First-principles data

At the DFT (LDA) level, orthorhombic PtNbTa [Fmmm, orthorhombic] shows a density of states within about 0.2 eV of the Fermi level of 0.871 states/eV per atom.